DFT results

Within r2SCAN+rVV10, CdZnGe2As4 in I-4 is found to have a net magnetic moment of 0.00 μB/formula unit.